Calculated properties

At the PET-MAD, harmonic, on a structure that the potential relaxed and DFT didn't level, Ag₄NiTe₄ (P1̄) shows an upper edge divided by lower edge of the lowest-frequency gap in the phonon spectrum computed with a machine-learning force field (1 without a gap) of 1.15, a zero-point vibrational energy (ZPVE) from a machine-learning interatomic potential of 17.8 meV atom⁻¹ and a harmonic lattice entropy at 298 K from ML force field phonons of 435.6 J/(mol K). At the PET-MAD, harmonic, on a structure that the potential relaxed and DFT didn't level, CuGaP (Pmm2) shows an upper edge divided by lower edge of the lowest-frequency gap in the phonon spectrum computed with a machine-learning force field (1 without a gap) of 1.13, a zero-point vibrational energy (ZPVE) from a machine-learning interatomic potential of 39.5 meV atom⁻¹ and a harmonic lattice entropy at 298 K from ML force field phonons of 88.2 J/(mol K). According to PET-MAD, harmonic, on a structure that the potential relaxed and DFT didn't, Sc₂MoN (P4/nmm) has an upper edge divided by lower edge of the lowest-frequency gap in the phonon spectrum computed with a machine-learning force field (1 without a gap) of 1, a zero-point vibrational energy (ZPVE) from a machine-learning interatomic potential of 52.4 meV atom⁻¹ and a harmonic lattice entropy at 298 K from ML force field phonons of 89.2 J/(mol K). At the a learned potential, harmonic, on a structure that the potential relaxed and DFT didn't level, Heusler MgPd₂Sb shows an upper edge divided by lower edge of the lowest-frequency gap in the phonon spectrum computed with a machine-learning force field (1 without a gap) of 1.36, a zero-point vibrational energy (ZPVE) from a machine-learning interatomic potential of 24.1 meV atom⁻¹ and a harmonic lattice entropy at 298 K from ML force field phonons of 164.8 J/(mol K). At the a learned potential, harmonic, on a structure that the potential relaxed and DFT didn't level, BaMn₂Sn₂ (I4/mmm) shows an upper edge divided by lower edge of the lowest-frequency gap in the phonon spectrum computed with a machine-learning force field (1 without a gap) of 1.1, a zero-point vibrational energy (ZPVE) from a machine-learning interatomic potential of 21.9 meV atom⁻¹ and a harmonic lattice entropy at 298 K from ML force field phonons of 209.5 J/(mol K). At the PET-MAD, harmonic, on a structure that the potential relaxed and DFT didn't level, MgRu2Se5 (Pmn21) shows an upper edge divided by lower edge of the lowest-frequency gap in the phonon spectrum computed with a machine-learning force field (1 without a gap) of 1, a zero-point vibrational energy (ZPVE) from a machine-learning interatomic potential of 35.1 meV atom⁻¹ and a harmonic lattice entropy at 298 K from ML force field phonons of 240.0 J/(mol K). At the PET-MAD, harmonic, on a structure that the potential relaxed and DFT didn't level, Ge₃As₆S (C2/m) shows an upper edge divided by lower edge of the lowest-frequency gap in the phonon spectrum computed with a machine-learning force field (1 without a gap) of 1.05, a zero-point vibrational energy (ZPVE) from a machine-learning interatomic potential of 31.9 meV atom⁻¹ and a harmonic lattice entropy at 298 K from ML force field phonons of 352 J/(mol K). At the PET-MAD, harmonic, on a structure that the potential relaxed and DFT didn't level, YW₄B (Pmmn) shows an upper edge divided by lower edge of the lowest-frequency gap in the phonon spectrum computed with a machine-learning force field (1 without a gap) of 1.82, a zero-point vibrational energy (ZPVE) from a machine-learning interatomic potential of 40.2 meV atom⁻¹ and a harmonic lattice entropy at 298 K from ML force field phonons of 183.6 J/(mol K). At the PET-MAD, harmonic, on a structure that the potential relaxed and DFT didn't level, Ag₂MgO₂ (P4₁2₁2) shows an upper edge divided by lower edge of the lowest-frequency gap in the phonon spectrum computed with a machine-learning force field (1 without a gap) of 1.13, a zero-point vibrational energy (ZPVE) from a machine-learning interatomic potential of 51.1 meV atom⁻¹ and a harmonic lattice entropy at 298 K from ML force field phonons of 135.0 J/(mol K). At the PET-OMat, harmonic, on a structure that the potential relaxed and DFT didn't level, VPt₂Al₃ (C2/m) shows an upper edge divided by lower edge of the lowest-frequency gap in the phonon spectrum computed with a machine-learning force field (1 without a gap) of 1.1, a zero-point vibrational energy (ZPVE) from a machine-learning interatomic potential of 37.6 meV atom⁻¹ and a harmonic lattice entropy at 298 K from ML force field phonons of 183.0 J/(mol K). According to a learned potential, harmonic, on a structure that the potential relaxed and DFT didn't, NO2F (Cmcm) has an upper edge divided by lower edge of the lowest-frequency gap in the phonon spectrum computed with a machine-learning force field (1 without a gap) of 1.18, a zero-point vibrational energy (ZPVE) from a machine-learning interatomic potential of 97.0 meV atom⁻¹ and a harmonic lattice entropy at 298 K from ML force field phonons of 115.2 J/(mol K). According to a learned potential, harmonic, on a structure that the potential relaxed and DFT didn't, SrMn(CO₃)₂ (P3̄1c) has an upper edge divided by lower edge of the lowest-frequency gap in the phonon spectrum computed with a machine-learning force field (1 without a gap) of 1.15, a zero-point vibrational energy (ZPVE) from a machine-learning interatomic potential of 100.3 meV atom⁻¹ and a harmonic lattice entropy at 298 K from ML force field phonons of 193 J/(mol K). According to PET-OMat, harmonic, on a structure that the potential relaxed and DFT didn't, NiSc2Se5 (Cm) has an upper edge divided by lower edge of the lowest-frequency gap in the phonon spectrum computed with a machine-learning force field (1 without a gap) of 1, a zero-point vibrational energy (ZPVE) from a machine-learning interatomic potential of 29.1 meV atom⁻¹ and a harmonic lattice entropy at 298 K from ML force field phonons of 280.8 J/(mol K). At the a learned potential, harmonic, on a structure that the potential relaxed and DFT didn't level, Na₃Mg₆ScP₆O₂₄ (R3̄c) (element: Mg) shows an upper edge divided by lower edge of the lowest-frequency gap in the phonon spectrum computed with a machine-learning force field (1 without a gap) of 1.01, a zero-point vibrational energy (ZPVE) from a machine-learning interatomic potential of 90.1 meV atom⁻¹, a harmonic lattice entropy at 298 K from ML force field phonons of 612 J/(mol K), a magnesium phonon band centre from a machine-learned interatomic potential of 280 cm^-1 and a one-dimensional root-mean-square displacement of magnesium at 298 K (MLIP) of 0.167 angstrom. At the a learned potential, harmonic, on a structure that the potential relaxed and DFT didn't level, CoSnNb₂O₈ (C2/m) shows an upper edge divided by lower edge of the lowest-frequency gap in the phonon spectrum computed with a machine-learning force field (1 without a gap) of 1, a zero-point vibrational energy (ZPVE) from a machine-learning interatomic potential of 70.4 meV atom⁻¹ and a harmonic lattice entropy at 298 K from ML force field phonons of 215 J/(mol K). At the a learned potential, harmonic, on a structure that the potential relaxed and DFT didn't level, Sr4Ga11Si12 (Pm-3n) (element: Sr) shows an upper edge divided by lower edge of the lowest-frequency gap in the phonon spectrum computed with a machine-learning force field (1 without a gap) of 1.07, a zero-point vibrational energy (ZPVE) from a machine-learning interatomic potential of 35.3 meV atom⁻¹, a harmonic lattice entropy at 298 K from ML force field phonons of 926 J/(mol K), a strontium phonon band centre from a machine-learned interatomic potential of 62 cm^-1 and a one-dimensional root-mean-square displacement of strontium at 298 K (MLIP) of 0.201 angstrom. At the PET-MAD, harmonic, on a structure that the potential relaxed and DFT didn't level, ZnAl₃O₅ (P2₁/c) shows an upper edge divided by lower edge of the lowest-frequency gap in the phonon spectrum computed with a machine-learning force field (1 without a gap) of 1, a zero-point vibrational energy (ZPVE) from a machine-learning interatomic potential of 83.4 meV atom⁻¹ and a harmonic lattice entropy at 298 K from ML force field phonons of 120.6 J/(mol K). Experiment gives TiO2 (I41/amd) a standard entropy of 49.92 J/(mol K) (anatase, 298 K). According to a learned potential, harmonic, on a structure that the potential relaxed and DFT didn't, anatase TiO2 (I41/amd) has an upper edge divided by lower edge of the lowest-frequency gap in the phonon spectrum computed with a machine-learning force field (1 without a gap) of 1, a zero-point vibrational energy (ZPVE) from a machine-learning interatomic potential of 74.1 meV atom⁻¹ and a harmonic lattice entropy at 298 K from ML force field phonons of 49.8 J/(mol K). According to PET-MAD, harmonic, on a structure that the potential relaxed and DFT didn't, Zn₂MoO₅ (P2₁2₁2₁) has an upper edge divided by lower edge of the lowest-frequency gap in the phonon spectrum computed with a machine-learning force field (1 without a gap) of 1.05, a zero-point vibrational energy (ZPVE) from a machine-learning interatomic potential of 65.4 meV atom⁻¹ and a harmonic lattice entropy at 298 K from ML force field phonons of 180.8 J/(mol K). At the PET-MAD, harmonic, on a structure that the potential relaxed and DFT didn't level, SrInAlO₄ (Pnma) shows an upper edge divided by lower edge of the lowest-frequency gap in the phonon spectrum computed with a machine-learning force field (1 without a gap) of 1.02, a zero-point vibrational energy (ZPVE) from a machine-learning interatomic potential of 67.4 meV atom⁻¹ and a harmonic lattice entropy at 298 K from ML force field phonons of 137.9 J/(mol K). According to PET-MAD, harmonic, on a structure that the potential relaxed and DFT didn't, SnIrS4 (C2/m) has an upper edge divided by lower edge of the lowest-frequency gap in the phonon spectrum computed with a machine-learning force field (1 without a gap) of 1.02, a zero-point vibrational energy (ZPVE) from a machine-learning interatomic potential of 39.9 meV atom⁻¹ and a harmonic lattice entropy at 298 K from ML force field phonons of 171.6 J/(mol K). According to a learned potential, harmonic, on a structure that the potential relaxed and DFT didn't, LiBa₃GaP₂H₂S (Pmm2) has an upper edge divided by lower edge of the lowest-frequency gap in the phonon spectrum computed with a machine-learning force field (1 without a gap) of 1.24, a zero-point vibrational energy (ZPVE) from a machine-learning interatomic potential of 58.7 meV atom⁻¹ and a harmonic lattice entropy at 298 K from ML force field phonons of 280 J/(mol K). According to PET-MAD, harmonic, on a structure that the potential relaxed and DFT didn't, Mg₂Sc₂Te₅ (Cm) has an upper edge divided by lower edge of the lowest-frequency gap in the phonon spectrum computed with a machine-learning force field (1 without a gap) of 1, a zero-point vibrational energy (ZPVE) from a machine-learning interatomic potential of 25.2 meV atom⁻¹ and a harmonic lattice entropy at 298 K from ML force field phonons of 358.2 J/(mol K). According to PET-MAD, harmonic, on a structure that the potential relaxed and DFT didn't, Cu₄SnO₄ (Immm) has an upper edge divided by lower edge of the lowest-frequency gap in the phonon spectrum computed with a machine-learning force field (1 without a gap) of 1.22, a zero-point vibrational energy (ZPVE) from a machine-learning interatomic potential of 55.7 meV atom⁻¹ and a harmonic lattice entropy at 298 K from ML force field phonons of 235.8 J/(mol K). According to PET-OMat, harmonic, on a structure that the potential relaxed and DFT didn't, CoPd₂ZrO₆ (C2/m) has an upper edge divided by lower edge of the lowest-frequency gap in the phonon spectrum computed with a machine-learning force field (1 without a gap) of 1.03, a zero-point vibrational energy (ZPVE) from a machine-learning interatomic potential of 63.0 meV atom⁻¹ and a harmonic lattice entropy at 298 K from ML force field phonons of 196 J/(mol K). According to PET-MAD, harmonic, on a structure that the potential relaxed and DFT didn't, InSiPS2 (P63mc) has an upper edge divided by lower edge of the lowest-frequency gap in the phonon spectrum computed with a machine-learning force field (1 without a gap) of 1.08, a zero-point vibrational energy (ZPVE) from a machine-learning interatomic potential of 47.4 meV atom⁻¹ and a harmonic lattice entropy at 298 K from ML force field phonons of 139.5 J/(mol K). According to a learned potential, harmonic, on a structure that the potential relaxed and DFT didn't, In₂AsTe (R3̄m) has an upper edge divided by lower edge of the lowest-frequency gap in the phonon spectrum computed with a machine-learning force field (1 without a gap) of 1, a zero-point vibrational energy (ZPVE) from a machine-learning interatomic potential of 18.7 meV atom⁻¹ and a harmonic lattice entropy at 298 K from ML force field phonons of 180.0 J/(mol K). According to a learned potential, harmonic, on a structure that the potential relaxed and DFT didn't, FeSb₃C₈N₈H₂₀F₂₄ (P1) has an upper edge divided by lower edge of the lowest-frequency gap in the phonon spectrum computed with a machine-learning force field (1 without a gap) of 1.03, a zero-point vibrational energy (ZPVE) from a machine-learning interatomic potential of 162.1 meV atom⁻¹ and a harmonic lattice entropy at 298 K from ML force field phonons of 1158 J/(mol K). According to a learned potential, harmonic, on a structure that the potential relaxed and DFT didn't, NF3 (P63mc) has an upper edge divided by lower edge of the lowest-frequency gap in the phonon spectrum computed with a machine-learning force field (1 without a gap) of 5.75, a zero-point vibrational energy (ZPVE) from a machine-learning interatomic potential of 75.3 meV atom⁻¹ and a harmonic lattice entropy at 298 K from ML force field phonons of 130.0 J/(mol K). According to a learned potential, harmonic, on a structure that the potential relaxed and DFT didn't, Nd₂O₂(O₂) (C2/m) has an upper edge divided by lower edge of the lowest-frequency gap in the phonon spectrum computed with a machine-learning force field (1 without a gap) of 1.57, a zero-point vibrational energy (ZPVE) from a machine-learning interatomic potential of 57.3 meV atom⁻¹ and a harmonic lattice entropy at 298 K from ML force field phonons of 131.4 J/(mol K). According to PET-OMat, harmonic, on a structure that the potential relaxed and DFT didn't, ZrVGe₂ (Pbam) has an upper edge divided by lower edge of the lowest-frequency gap in the phonon spectrum computed with a machine-learning force field (1 without a gap) of 1, a zero-point vibrational energy (ZPVE) from a machine-learning interatomic potential of 34.0 meV atom⁻¹ and a harmonic lattice entropy at 298 K from ML force field phonons of 123.6 J/(mol K). According to PET-OMat, harmonic, on a structure that the potential relaxed and DFT didn't, Cu₂HgBeO₅ (P2) has an upper edge divided by lower edge of the lowest-frequency gap in the phonon spectrum computed with a machine-learning force field (1 without a gap) of 1, a zero-point vibrational energy (ZPVE) from a machine-learning interatomic potential of 68.5 meV atom⁻¹ and a harmonic lattice entropy at 298 K from ML force field phonons of 179.1 J/(mol K).